Computed values

AlSnO2 (P1, triclinic) / r2SCAN+rVV10 / M_tot 0.00 μB per formula unit